Computed values

1. Mn5Ir3 [P-4m2]: r2SCAN with spin-orbit coupling, self-consistent self-consistent anisotropy constant K in r2SCAN 3.11 MJ/m³, self-consistent anisotropy energy per magnetic atom in r2SCAN 0.428 meV